First-principles data

r2SCAN+U gives monoclinic Fr₃UBr₆ in No. 14 a conventional cell volume (20 atoms) of 962.8 Å³. PET-OMat-S+D3(BJ) (machine-learned potential) gives cubic ZnS a conventional cell volume (Z = 4) of 155.7 Å³ and a volume per atom of 19.46 Å³. MACE-MPA-0 (machine-learned potential) gives FeMg2Al3Ga3 in P-62m a conventional cell volume of 154.1 Å³, a number of formula units Z of 1 and a volume per atom of 17.12 Å³. DFT-LDA gives orthorhombic Cd₂HgF₆ in No. 71 a conventional cell volume (18 atoms) of 230.7 Å³.